First-principles data

formula	space group	case	functional	result
orthorhombic ZnGeO₃ (zinc metagermanate)	Pmma, No. 51	-	r²SCAN	E above hull 88 meV/atom; cohesive energy E_c 4.46 eV per atom; mass density 5.22 g/cc
tetragonal Cu₂WTe₄	P-42m, No. 111	-	r2SCAN+rVV10	per-atom electron population of the occupied Te(5p) states 4.3; centroid of the occupied Te 5p PDOS (E_VBM = 0) -2.94 eV
zinc blende Ge₀.₅Si₀.₅	-	nitrogen atom occupying a germanium lattice site (NGe), in the growth that favours it most	r2SCAN with HSE06 band edges	formation energy with the Fermi level at midgap 3.97 eV
orthorhombic BaLaAuTeSe₂	Cmcm, No. 63	fluorine atom occupying a selenium lattice site (FSe)	r2SCAN+rVV10 with HSE06 band edges	zero-phonon energy for electron capture at a centre of charge 0 1.01 eV; relaxation energy for electron capture in charge state 0 0.76 eV; average vibrational quantum for electron capture by a centre of charge 0 13 meV; lower bound on the Huang–Rhys factor S for electron capture in charge state 0 58.8; classical barrier for electron capture by multiphonon emission at a center of charge 0 0.02 eV